HSEsol predicts that BeMg₁₅Ge₁₆Sb₃₁P (No. 1) has a magnetic moment of 0.00 μB/formula unit.